First-principles data

According to PBEsol, In<sub>2</sub>LaN<sub>3</sub> (P-3m1) has a cell volume (Z = 1) of 85.50 Å³. At the PBEsol level, GaIn<sub>2</sub>Sb<sub>3</sub> (Cmc2<sub>1</sub>) shows a cell volume (24 atoms) of 780.1 Å³ and a volume per atom of 32.51 Å³. According to PBE, Nb<sub>4</sub>C<sub>3</sub>N (Pm-3m) has a cell volume of 89.88 Å³ and a number of formula units Z of 1. According to PBEsol, Y4Hf2TiSnO14 (C2/m) has a cell volume (Z = 2) of 547.9 Å³. At the PBEsol level, Li2Nb3S6Te (Amm2) shows a cell volume (24 atoms) of 459.1 Å³. According to PBEsol, Zr4In2N (I41/amd) has a cell volume of 531.2 Å³ and a number of atoms in the cell of 28. According to PBEsol, PtPdGeSi (Pmn2<sub>1</sub>) has a cell volume of 122.8 Å³, a number of formula units Z of 2 and a volume per atom of 15.35 Å³. At the r2SCAN+rVV10 level, HfSc<sub>2</sub>MnSe<sub>6</sub> (Fdd2) shows a cell volume of 1880 Å³ and a number of formula units Z of 8. According to PBEsol, yttrium fluoroselenide (C2/m) has a cell volume of 248.1 Å³ and a number of formula units Z of 4. According to SevenNet-l3i5 (machine-learned potential), KLiTa2O6 (R3) has a cell volume (hexagonal axes, 30 atoms) of 386.3 Å³. According to LDA, L12 Pt<sub>3</sub>V has a cell volume (4 atoms) of 57.05 Å³. At the GAM level, SiGe<sub>2</sub> (C222<sub>1</sub>) shows a cell volume (Z = 8) of 504.7 Å³. According to optB88-vdW, PbZnO<sub>2</sub> (P4mm) has a cell volume of 65.09 Å³ and a number of formula units Z of 1. According to r²SCAN, wurtzite indium arsenide (P6<sub>3</sub>mc) has a cell volume (4 atoms) of 114.0 Å³. According to AM05, MoTa<sub>5</sub> (Cmmm) has a cell volume of 205.6 Å³ and a number of formula units Z of 2. At the r2SCAN+D3(BJ)+SOC level, In4P3Bi (Amm2) shows a cell volume (16 atoms) of 451.1 Å³ and a volume per atom of 28.19 Å³.